SnGe (P-3m1), at 1 GPa | WC | near-Fermi-level density of states (DOS, window half-width ≈ 0.2 eV): 0.239 states/eV per atom | avg. Fermi velocity v_F: 4.624 10⁵ m/s
Mo2WAl (Fm-3m) | MS2 | near-Fermi-level density of states (DOS, window half-width ≈ 0.2 eV): 0.857 states/eV per atom | avg. Fermi velocity v_F: 4.314 10⁵ m/s
Fe7Co (I4/mmm), (100) surface, 7.9 Å thick film | PBEsol | near-Fermi-level density of states (DOS, window half-width ≈ 0.2 eV): 1.010 states/eV per atom | degree of spin polarisation around E_F: -1.39 % | highest spin moment of any atom: 2.674 μ_B
RbAgAsCl6 (C2), same cell size and shape as KAgAsCl6 | optB88-vdW (remark: doubtful: the average over energy may be far from the value at the Fermi level itself, and can even change the other way) | near-Fermi-level density of states (DOS, window half-width ≈ 0.2 eV): 0.531 states/eV per atom
HfIrCu (Cmcm), under biaxial strain of -2.25% in the (010) plane, other dimensions fixed | SCAN+rVV10 | near-Fermi-level density of states (DOS, window half-width ≈ 0.2 eV): 0.508 states/eV per atom
Cr2Mn3Al (P4/mmm), -1.5% isotropic strain within the (001) plane | LDA | near-Fermi-level density of states (DOS, window half-width ≈ 0.2 eV): 0.699 states/eV per atom | E_strain: 8.791 meV per atom | avg. in-plane stress (+ = tension): -8.604 GPa
Ta5Mo4 (I4/mmm), (110) surface, 13.6 Å film | HSE06 | near-Fermi-level density of states (DOS, window half-width ≈ 0.2 eV): 0.601 states/eV per atom
CaPtCu4 (P-6m2) | LDA | near-Fermi-level density of states (DOS, window half-width ≈ 0.2 eV): 0.298 states/eV per atom
Ga4N2PSb (R3m) | r2SCAN+rVV10 | near-Fermi-level density of states (DOS, window half-width ≈ 0.2 eV): 0.171 states/eV per atom
InGaSbP (P4/nmm) | PBEsol (remark: doubtful) | near-Fermi-level density of states (DOS, window half-width ≈ 0.2 eV): 0.338 states/eV per atom
MgZrIrCo (F-43m) | PBEsol | near-Fermi-level density of states (DOS, window half-width ≈ 0.2 eV): 0.348 states/eV per atom | avg. Fermi velocity v_F: 3.377 10⁵ m/s
VHf2Se6 (P-31m) | BEEF-vdW | near-Fermi-level density of states (DOS, window half-width ≈ 0.2 eV): 0.520 states/eV per atom | degree of spin polarisation around E_F: 80.83 % | highest spin moment of any atom: 1.366 μ_B
Hf2TaSe4Te2 (C2/m) | M11-L (remark: doubtful) | near-Fermi-level density of states (DOS, window half-width ≈ 0.2 eV): 0.424 states/eV per atom
MnHg3Se4 (P-43m), -0.5% biaxial strain in the (111) plane | PBEsol | near-Fermi-level density of states (DOS, window half-width ≈ 0.2 eV): 0.062 states/eV per atom | degree of spin polarisation around E_F: 61.44 % | highest spin moment of any atom: 4.135 μ_B | MCA energy (positive for easy-axis anisotropy): 0.000 meV per atom | MAE density (easy axis if positive): 0.003 MJ/m³ | E_strain: 0.388 meV per atom
Pt3PdSi2 (Cm) | HSE06 | near-Fermi-level density of states (DOS, window half-width ≈ 0.2 eV): 0.386 states/eV per atom
AgAl5 (P-3m1) | PBEsol | near-Fermi-level density of states (DOS, window half-width ≈ 0.2 eV): 0.400 states/eV per atom | isotropically averaged Drude plasma energy: 8.877 eV | Drude ħω_p (ab-plane component): 9.307 eV | intraband plasma frequency ω_p (E ∥ c): 7.947 eV | orientationally averaged ρλ figure of merit: 7.230 10⁻¹⁶ Ω m² | ρ_0λ within the basal plane: 6.635 10⁻¹⁶ Ω m²
Sn4PbGeSi2 (Cm), under biaxial strain of +3% in the (001) plane, other dimensions fixed | r²SCAN | near-Fermi-level density of states (DOS, window half-width ≈ 0.2 eV): 0.107 states/eV per atom | E_strain: 18.44 meV per atom | avg. in-plane stress (+ = tension): 3.056 GPa
Y3Pt2AuZn3, film, in (10-10) orientation,, t ≈ 13 Å, outermost Y atoms replaced with La | rVV10 | near-Fermi-level density of states (DOS, window half-width ≈ 0.2 eV): 0.734 states/eV per atom
Pb2Cd3SeTe4 (I4mm), at a pressure of 1.5 GPa | r²SCAN | near-Fermi-level density of states (DOS, window half-width ≈ 0.2 eV): 0.176 states/eV per atom
Pt3Pd5 (R-3m) | LAK | near-Fermi-level density of states (DOS, window half-width ≈ 0.2 eV): 2.007 states/eV per atom
W2Ta3Ni (P4/mmm) | r²SCAN | near-Fermi-level density of states (DOS, window half-width ≈ 0.2 eV): 0.882 states/eV per atom
HfNb4 (R-3m) | HSE06 | near-Fermi-level density of states (DOS, window half-width ≈ 0.2 eV): 1.132 states/eV per atom
ordered Ba0.75Ca0.25 (Pm-3m) | r²SCAN | near-Fermi-level density of states (DOS, window half-width ≈ 0.2 eV): 1.625 states/eV per atom | avg. Fermi velocity v_F: 1.922 10⁵ m/s | isotropically averaged Drude plasma energy: 1.918 eV | orientationally averaged ρλ figure of merit: 40.14 10⁻¹⁶ Ω m²
PtB, film, in (11-20) orientation,, ≈9-Å-thick layer | HSE06 | near-Fermi-level density of states (DOS, window half-width ≈ 0.2 eV): 0.166 states/eV per atom